Simulation summary

ScVTe2O8 (P21/c), substitutional zirconium on the scandium site, under the most favorable growth conditions for the defect by r²SCAN+rVV10 with HSE06 band edges (remark: further charges may be stable) => defect formation energy ΔH_D,q (q = +1, E_F = E_V) -2.17 eV, defect formation energy ΔH_D,q (q = 0, E_F = E_V) 1.02 eV